We ran r2SCAN+rVV10 on tetragonal Ti2Ge (space group I4/mcm) and found that its unit cell volume (Z = 4) is 192.1 Å³.
When tetragonal NiBi2O6 (space group P42/mnm) is calculated with HSEsol, the cell volume (Z = 2) is 218.0 Å³.
We ran PET-MAD-S 1.6 (machine-learned potential) on trigonal Cu3W2Ti2 (space group P3m1) and found that its conventional cell volume is 97.80 Å³ and its number of atoms in the cell is 7.
When rhombohedral Ga3Li11 (space group R3m) is calculated with DFT (PBE), the cell volume V (hexagonal axes) is 689.2 Å³ and the number of formula units Z is 3.
We ran SCAN on orthorhombic LaScSi2 (space group Amm2) and found that its unit cell volume is 177.3 Å³ and its number of atoms in the cell is 8.
We ran r2SCAN meta-GGA on orthorhombic Mn2GdB6 (space group Immm) and found that its unit cell volume is 165.6 Å³ and its number of atoms in the cell is 18.
We ran r2SCAN meta-GGA on monoclinic ordered Sn0.1Ge0.7Si0.2 (space group P21) and found that its unit-cell volume is 464.2 Å³ and its number of atoms in the cell is 20.
When monoclinic CaSrBa2O4 (space group P2/m) is calculated with MACE-MPA-0+D3(BJ) (machine-learned potential), the volume of the unit cell (8 atoms) is 145.8 Å³.